Computed values

Crystal & Symmetry & Theory & Unit-cell volume (12 atoms) [Å³] & Volume per atom [Å³] \\
\hline
Ta & Cccm & rMS-RPBEl & 218.7 & 18.22 \\